Te vacancy in CuAlTe2 (I-42d) (in the growth that favours it most) was studied in r2SCAN+rVV10 with HSE06 band edges (remark: further charges may be stable), where its formation energy with Fermi level at valence band top (charge -4) equals 10.12 eV.
Within r2SCAN+rVV10, the magnesium gallium selenide Mg3Ga2Se6 (R3, no. 146) is found to have a distance to the next valence band of 0.23 eV.
Within DFT (r2SCAN), LiEu2(CN2)I3 (Fd-3m, no. 227) is found to have a bulk modulus of 38 GPa.
Within DFT (r2SCAN), NiPdSi (P-62m) is found to have a net moment of 0.0 μB per atom.
SnSb2Te4(0001) on top of ScAl3N4(010) [wurtzite (11-20)] was studied in r2SCAN+rVV10 with HSE06 band edges, where its valence offset (film less substrate) equals 1.32 eV and its conduction offset (film less substrate) equals -3.50 eV.
the zirconium chromium aluminum carbide ZrCrAlC (P-6m2, no. 187) was studied in optB88-vdW, where its density of states within about 0.4 eV of the Fermi level equals 0.633 states/eV per atom, its spin polarisation near the Fermi level equals 22.65 % and its largest spin moment on one atom equals 1.643 μB.
Within DFT (r2SCAN), the 193Ir Mössbauer spectrum of scandium iridium oxide Sc3IrO6 (R-3, no. 148) is found to have a mean isomer shift against Ir metal of -2.06 mm/s.
CsNaAu2 (Pnma) was studied in DFT (r2SCAN), where its field gradient Vzz (Cs) equals -3.86 ×10²¹ V/m², its field gradient's asymmetry (Cs) equals 0.01, its quadrupole coupling size (Cs) equals 0.320 MHz, its highest NQR line (Cs) equals 0.069 MHz, its field gradient Vzz (Na) equals 0.48 ×10²¹ V/m² and its field gradient's asymmetry (Na) equals 0.53.
intermetallic RuPdZnSn (Pmmm, no. 47) was studied in DFT (r2SCAN), where its quadrupole coupling size (Pd) equals 95.5 MHz, its highest NQR line (Pd) equals 25.6 MHz, its field gradient Vzz (Zn) equals 3.27 ×10²¹ V/m², its field gradient's asymmetry (Zn) equals 0.44, its quadrupole coupling size (Zn) equals 9.66 MHz and its highest NQR line (Zn) equals 2.80 MHz.
Within MACE-MPA-0 (machine-learned potential), the sodium gold telluride NaAuTe2 (C2/m, no. 12) (remark: doubtful: it relaxed to a cell whose proportions differ from the given one's by over 8%) is found to have a volume of 34 Å³ per atom.
Within r2SCAN+rVV10, the lithium palladium bromide Li2PdBr5 (Cmcm, no. 63) is found to have a volume of 26 Å³ per atom.
The (010) facet of europium uranium iodide EuUI6 (C2/c, no. 15) (2 I termination above EuUI4) was studied in r2SCAN+rVV10, where its tensile surface stress averaged over directions equals -0.1 N/m.
the calcium vanadium fluoride CaVF5 (P2_1/c, no. 14) was studied in r2SCAN+U, where its elastic constant (C11) equals 64.7 GPa, its elastic constant (C12) equals 56.3 GPa, its elastic constant (C13) equals 33.0 GPa, its elastic constant (C22) equals 105 GPa, its elastic constant (C23) equals 35.0 GPa and its elastic constant (C33) equals 106 GPa.
Cd incorporated on the vanadium sublattice (Cd_V) in magnesium vanadium oxide MgV2O5 (Cmcm, no. 63) (25% Cd doping) was studied in DFT-PBEsol, where its net spin moment of the cell equals 1 μB and its largest spin moment on one atom equals 0.475 μB.
Within r2SCAN+rVV10, Mg4MnTe4Se (I-4) is found to have a vibrational free energy (50 K) of 28 meV/atom, a vibrational free energy (100 K) of 23 meV/atom, a vibrational free energy (200 K) of 0.0 meV/atom, a vibrational free energy (298 K) of -34 meV/atom, a vibrational free energy (600 K) of -181 meV/atom and a vibrational free energy (1000 K) of -435 meV/atom.
Within DFT (r2SCAN), the ytterbium magnesium ruthenium oxide Yb2MgRuO6 (R-3, no. 148) is found to have a theoretical band gap of 0.2 eV.